Calculated properties

crystal & space group & functional & result \\
\hline
Ti₄Au₄Al₃In & Imm2 & DFT-PBEsol & unit cell volume 395.4 Å³; number of atoms in the cell 24; volume per atom 16.47 Å³ \\
RhPt & R-3m & DFT (r2SCAN) & unit-cell volume (hexagonal axes, Z = 3) 87.06 Å³; volume per atom 14.51 Å³ \\
Sc2Ru3Ir & R-3m & DFT-PBEsol & cell volume V (hexagonal axes) 287.6 Å³; number of formula units Z 3 \\
Cd5Mg2S7 & R3m & PET-OMat-S (machine-learned potential) & cell volume (hexagonal axes, 42 atoms) 1061 Å³ \\
Rb₃K₃TeS₂Se₃ & R3 & DFT (r2SCAN) & volume of the conventional unit cell (hexagonal axes, Z = 3) 1341 Å³ \\
GaAl₃As₄ & Cc & DFT-PBEsol & unit cell volume 732.2 Å³; number of formula units Z 4; volume per atom 22.88 Å³ \\
Ge5C3 & P-43m & PET-OMat-S (machine-learned potential) & volume of the conventional unit cell (Z = 1) 117.7 Å³ \\
LuHAt₂ & P6₃/mmc & rVV10 & cell volume (Z = 2) 222.2 Å³; volume per atom 27.77 Å³ \\
SiSH₂ & Cm & r2SCAN+rVV10 & unit cell volume 141.8 Å³; number of formula units Z 2 \\
Rh3Ga & Pm-3m & MS0 & conventional cell volume (Z = 1) 54.51 Å³ \\
Hf₄ZrSTe₉ & Cm & r2SCAN+D3(BJ)-ATM & unit-cell volume (30 atoms) 915.9 Å³ \\
NaZrPO5 & C2/c & GAM & conventional cell volume (32 atoms) 425.5 Å³; volume per atom 13.30 Å³ \\
SnPtS₂Se₂ & P2/m & DFT (LDA) & unit cell volume 125.0 Å³; number of formula units Z 1 \\
CdZnTe₂ & R3̄m & DFT-PBEsol & unit cell volume (hexagonal axes, 12 atoms) 297.9 Å³ \\
Ba₂H₃Br & P3̄m1 & DFT (r2SCAN) & unit cell volume 131.2 Å³; number of atoms in the cell 6 \\
Rh2CuAl3 & P4/mmm & optB88-vdW & unit cell volume 82.19 Å³; number of formula units Z 1 \\